DFT results

Al1 B6 Bi1 O18 Sr6 (space group R-3)
functional: DFT (r2SCAN)
isochoric heat capacity (50 K): 102 J/(mol K)
isochoric heat capacity (100 K): 259 J/(mol K)
isochoric heat capacity (200 K): 438 J/(mol K)
isochoric heat capacity (298 K): 541 J/(mol K)
isochoric heat capacity (600 K): 691 J/(mol K)
isochoric heat capacity (1000 K): 752 J/(mol K)

Be1 O6 P2 (space group P21/c)
functional: DFT (r2SCAN)
isochoric heat capacity (50 K): 17.1 J/(mol K)
isochoric heat capacity (100 K): 44.1 J/(mol K)
isochoric heat capacity (200 K): 93.6 J/(mol K)
isochoric heat capacity (298 K): 128.7 J/(mol K)
isochoric heat capacity (600 K): 184.5 J/(mol K)
isochoric heat capacity (1000 K): 207.9 J/(mol K)

gray As
functional: r²SCAN+rVV10
isochoric heat capacity (50 K): 8.3 J/(mol K)
isochoric heat capacity (100 K): 16.8 J/(mol K)
isochoric heat capacity (200 K): 22.3 J/(mol K)
isochoric heat capacity (298 K): 23.7 J/(mol K)
isochoric heat capacity (600 K): 24.6 J/(mol K)
isochoric heat capacity (1000 K): 24.8 J/(mol K)
experiment: heat capacity 25.5 J/(mol K) (mean specific heat)

Hf2 N1 Zr1 (space group Cmmm)
functional: DFT (r2SCAN)
isochoric heat capacity (50 K): 24.0 J/(mol K)
isochoric heat capacity (100 K): 54.0 J/(mol K)
isochoric heat capacity (200 K): 77.6 J/(mol K)
isochoric heat capacity (298 K): 87.2 J/(mol K)
isochoric heat capacity (600 K): 96.0 J/(mol K)
isochoric heat capacity (1000 K): 98.4 J/(mol K)

B2 Na2 O10 Te1 Tm2 (space group P21/c)
functional: DFT (r2SCAN)
isochoric heat capacity (50 K): 48 J/(mol K)
isochoric heat capacity (100 K): 129 J/(mol K)
isochoric heat capacity (200 K): 236 J/(mol K)
isochoric heat capacity (298 K): 296 J/(mol K)
isochoric heat capacity (600 K): 374 J/(mol K)
isochoric heat capacity (1000 K): 403 J/(mol K)

anti-PbCl2-type Cs2Se
functional: r²SCAN+rVV10
isochoric heat capacity (50 K): 55.2 J/(mol K)
isochoric heat capacity (100 K): 68.7 J/(mol K)
isochoric heat capacity (200 K): 73.2 J/(mol K)
isochoric heat capacity (298 K): 74.1 J/(mol K)
isochoric heat capacity (600 K): 74.7 J/(mol K)
isochoric heat capacity (1000 K): 74.7 J/(mol K)
experiment: Cs2Se (phase not stated): heat capacity 76 J/(mol K) (powder, 298.15 K, from fit to data measured from 310 K, differential scanning calorimetry)

La1 Ru1 Si2 (space group P21/m)
functional: DFT (r2SCAN)
isochoric heat capacity (50 K): 20.0 J/(mol K)
isochoric heat capacity (100 K): 50.4 J/(mol K)
isochoric heat capacity (200 K): 80.0 J/(mol K)
isochoric heat capacity (298 K): 89.6 J/(mol K)
isochoric heat capacity (600 K): 97.2 J/(mol K)
isochoric heat capacity (1000 K): 98.8 J/(mol K)

Ni3Ti-type TiPt3
functional: DFT (r2SCAN)
isochoric heat capacity (50 K): 35.6 J/(mol K)
isochoric heat capacity (100 K): 71.6 J/(mol K)
isochoric heat capacity (200 K): 91.2 J/(mol K)
isochoric heat capacity (298 K): 95.6 J/(mol K)
isochoric heat capacity (600 K): 98.8 J/(mol K)
isochoric heat capacity (1000 K): 99.2 J/(mol K)

double perovskite Bi2FeCrO6
functional: r²SCAN+U
isochoric heat capacity (50 K): 40 J/(mol K)
isochoric heat capacity (100 K): 90 J/(mol K)
isochoric heat capacity (200 K): 166 J/(mol K)
isochoric heat capacity (298 K): 202 J/(mol K)
isochoric heat capacity (600 K): 236 J/(mol K)
isochoric heat capacity (1000 K): 244 J/(mol K)

Ag1 Cu1 Hg1 S4 Si1 (space group I-4)
functional: DFT (r2SCAN)
isochoric heat capacity (50 K): 64.8 J/(mol K)
isochoric heat capacity (100 K): 110.4 J/(mol K)
isochoric heat capacity (200 K): 160.0 J/(mol K)
isochoric heat capacity (298 K): 178.4 J/(mol K)
isochoric heat capacity (600 K): 193.6 J/(mol K)
isochoric heat capacity (1000 K): 197.6 J/(mol K)

epsilon-NiIn (space group P6/mmm)
functional: DFT (r2SCAN)
isochoric heat capacity (50 K): 15.4 J/(mol K)
isochoric heat capacity (100 K): 33.4 J/(mol K)
isochoric heat capacity (200 K): 44.6 J/(mol K)
isochoric heat capacity (298 K): 47.4 J/(mol K)
isochoric heat capacity (600 K): 49.2 J/(mol K)
isochoric heat capacity (1000 K): 49.6 J/(mol K)

Rb2MnO4 (space group Pnma)
functional: r²SCAN+U
isochoric heat capacity (50 K): 58.8 J/(mol K)
isochoric heat capacity (100 K): 93.1 J/(mol K)
isochoric heat capacity (200 K): 123.9 J/(mol K)
isochoric heat capacity (298 K): 140.0 J/(mol K)
isochoric heat capacity (600 K): 161.7 J/(mol K)
isochoric heat capacity (1000 K): 169.4 J/(mol K)

N2 Se2 Sn1 (space group C2/m)
functional: r²SCAN+rVV10
isochoric heat capacity (50 K): 57.5 J/(mol K)
isochoric heat capacity (100 K): 91.0 J/(mol K)
isochoric heat capacity (200 K): 108.5 J/(mol K)
isochoric heat capacity (298 K): 113.0 J/(mol K)
isochoric heat capacity (600 K): 116.5 J/(mol K)
isochoric heat capacity (1000 K): 119.5 J/(mol K)

YSc2N3 (space group Immm)
functional: DFT (r2SCAN)
isochoric heat capacity (50 K): 9.0 J/(mol K)
isochoric heat capacity (100 K): 42.0 J/(mol K)
isochoric heat capacity (200 K): 93.6 J/(mol K)
isochoric heat capacity (298 K): 118.2 J/(mol K)
isochoric heat capacity (600 K): 140.4 J/(mol K)
isochoric heat capacity (1000 K): 146.4 J/(mol K)

O4 Pd1 Zn2 (space group Imma)
functional: DFT (r2SCAN)
isochoric heat capacity (50 K): 18.9 J/(mol K)
isochoric heat capacity (100 K): 52.5 J/(mol K)
isochoric heat capacity (200 K): 105.0 J/(mol K)
isochoric heat capacity (298 K): 133.7 J/(mol K)
isochoric heat capacity (600 K): 162.4 J/(mol K)
isochoric heat capacity (1000 K): 170.1 J/(mol K)

L21 Co2FeAl
functional: DFT (r2SCAN)
isochoric heat capacity (50 K): 8.0 J/(mol K)
isochoric heat capacity (100 K): 38.8 J/(mol K)
isochoric heat capacity (200 K): 75.2 J/(mol K)
isochoric heat capacity (298 K): 87.2 J/(mol K)
isochoric heat capacity (600 K): 96.4 J/(mol K)
isochoric heat capacity (1000 K): 98.4 J/(mol K)